DFT results

crystal & space group & system & method & result \\
\hline
CrP & #194 & - & PBEsol+DMFT & largest lasting moment of a d shell in the paramagnet 0.260 μB; largest instantaneous moment of a d shell 1.897 μB; mass enhancement of the quasiparticles 1.332 \\
Cu4Ni3Ru & #35 & [010], [100] shear strain component = +3.38% & PBEsol+DMFT & largest lasting moment of a d shell in the paramagnet 0.437 μB; largest instantaneous moment of a d shell 1.517 μB; mass enhancement of the quasiparticles 1.772 \\
BiRh4Mn4Sb3 & #215 & - & PBEsol+DMFT & largest lasting moment of a d shell in the paramagnet 3.838 μB; largest instantaneous moment of a d shell 3.951 μB \\
A15 AuV3 & #223 & -2% strain applied along the [110] axis & PBEsol+DMFT & largest lasting moment of a d shell in the paramagnet 0.539 μB; largest instantaneous moment of a d shell 1.990 μB; mass enhancement of the quasiparticles 1.520 \\
Pd3Fe5Mn2 & #10 & - & PBEsol+DMFT & largest lasting moment of a d shell in the paramagnet 2.580 μB; largest instantaneous moment of a d shell 2.785 μB \\
CdNbCl4 & #12 & - & PBEsol+DMFT & largest lasting moment of a d shell in the paramagnet 0.324 μB; largest instantaneous moment of a d shell 1.657 μB; mass enhancement of the quasiparticles 1.269 \\
SnMnLi2Se4 & #82 & (110) plane strained biaxially by +3% & PBEsol+DMFT & largest lasting moment of a d shell in the paramagnet 4.804 μB; largest instantaneous moment of a d shell 4.825 μB \\
NiMnP4 & #10 & - & PBEsol+DMFT & largest lasting moment of a d shell in the paramagnet 0.221 μB; largest instantaneous moment of a d shell 1.778 μB; mass enhancement of the quasiparticles 1.296 \\